First-principles data

Nd2Os2SnC (neodymium osmium tin carbide) in Immm, orthorhombic
functional: r2SCAN
remark: 4f moments left out
total spin moment: 0.00 μB per formula unit

GdNi4Cd2 in I4/mcm
functional: PBE+U
remark: another spin order may be lower
total spin moment: 7.10 μB per formula unit

YMn4Sn2 intermetallic in P42/mnm, tetragonal
functional: r2SCAN
total spin moment: 0.00 μB per formula unit

NbAuZn in F-43m
functional: HSE06
total spin moment: 0.00 μB per formula unit

MnCuAl2 intermetallic in P4/mmm, tetragonal
functional: PBE
remark: other calculations of this phase find no net moment
total spin moment: 2.17 μB per formula unit

wurtzite MgO in P63mc
functional: r2SCAN
total spin moment: 0.00 μB per formula unit

PuPt2 in Fd-3m
functional: optB88-vdW+SOC
total spin moment: 4.71 μB per formula unit

LaPdIn2 in Cmcm
functional: r2SCAN
total spin moment: 0.00 μB per formula unit

SmI3 (samarium iodide) in Cmcm, orthorhombic
functional: r²SCAN+rVV10
remark: 4f moments left out
total spin moment: 0.00 μB per formula unit

Be13BCl5F24 in Cm
functional: r2SCAN
total spin moment: 0.00 μB per formula unit

BaCaMgTe3 (barium calcium magnesium telluride) in C2/m, monoclinic
functional: r²SCAN+rVV10
total spin moment: 0.00 μB per formula unit

SrCa3Fe2O6 (strontium calcium iron oxide) in Cm, monoclinic
functional: r2SCAN
total spin moment: 0.00 μB per formula unit

Mn7Co intermetallic in R-3m, rhombohedral
functional: HISS
remark: another spin order may be lower
total spin moment: 32.18 μB per formula unit

AlV3O6 (aluminum vanadium oxide) in Ia-3, cubic
functional: r²SCAN+U
total spin moment: 0.00 μB per formula unit

ZrSe3 (zirconium selenide) in P21/m, monoclinic
functional: vdW-DF-cx
total spin moment: 0.00 μB per formula unit

CaAgCl4 (calcium silver chloride) in I41md, tetragonal
functional: r²SCAN+rVV10
total spin moment: 1.00 μB per formula unit

OsAsS in Fdd2, orthorhombic
functional: r2SCAN
total spin moment: 0.00 μB per formula unit

SrRu2S5 (strontium ruthenium sulfide) in P-1, triclinic
functional: r2SCAN
total spin moment: 0.00 μB per formula unit

Be6AsP3 in P42/nmc, tetragonal
functional: r²SCAN+rVV10
total spin moment: 0.00 μB per formula unit

CsYO2 (cesium yttrium oxide) in R-3m, rhombohedral
functional: PBE
total spin moment: 0.00 μB per formula unit

NbWCo4 in F-43m
functional: PBEsol
total spin moment: 0.77 μB per formula unit

Ba2Co3Sb2O2 in I4/mmm, tetragonal
functional: rMS-RPBEl
remark: doubtful; another spin order may be lower
total spin moment: 1.91 μB per formula unit

WFeGa2Ge2 (tungsten iron gallium germanide) in P-4m2, tetragonal
functional: LDA
remark: another spin order may be lower
total spin moment: 2.07 μB per formula unit

WCr3O8 in Pm
functional: r2SCAN
remark: another spin order may be lower
total spin moment: 7.69 μB per formula unit